Simulation summary

- Pd4Be7Si (P-3m1): linear response in PBEsol λ 0.52